Within EAM (force field), AgCuAl2 (P2/m) (remark: doubtful: it relaxed to a cell whose proportions differ from the given one's by over 8%) is found to have a volume of the unit cell of 62.42 Å³, a number of formula units Z of 1 and a volume per atom of 15.61 Å³.
Ca2LaFe3O9 (P-3m1) was studied in BEEF-vdW, where its volume of the unit cell (15 atoms) equals 168.6 Å³.
BaSrF2 (R-3m) was studied in r2SCAN-L, where its unit-cell volume (hexagonal axes) equals 337.1 Å³, its number of formula units Z equals 3 and its volume per atom equals 28.09 Å³.
Within r²SCAN, LuPd2Ge (Pnma) is found to have a cell volume V of 281.6 Å³, a number of formula units Z of 4 and a volume per atom of 17.60 Å³.
K3DyV2O8 (P-3m1) was studied in PBE+U, where its unit cell volume equals 240.8 Å³, its number of formula units Z equals 1 and its volume per atom equals 17.20 Å³.
Within HSE06, BaZnIn3 (I4mm) is found to have a unit cell volume of 276.9 Å³, a number of atoms in the cell of 10 and a volume per atom of 27.69 Å³.
NiMo6Te6 (C2/m) was studied in r2SCAN+rVV10, where its volume of the unit cell equals 633.9 Å³ and its number of formula units Z equals 2.
Within r²SCAN, Mn3Ir (P63/mmc) is found to have a unit cell volume of 113.0 Å³ and a number of atoms in the cell of 8.